| Formula | Symmetry | Method | Formation energy [eV/atom] |
|---|---|---|---|
| orthorhombic Mg6InGa5 | No. 71 | r2SCAN meta-GGA | -0.12 |